r2SCAN+U gives Tl4NpO5 (I4/m, tetragonal) a principal EFG component Vzz at the Tl site of 7.54 ×10²¹ V/m² and an EFG asymmetry parameter η at the Tl site of 0.68.

r2SCAN+U predicts that La2Fe2O7 (Fd-3m, cubic) has a CIE L* of 51, a colour parameter a* of -1, a b* of -13 and a CIELAB chroma C* of 13.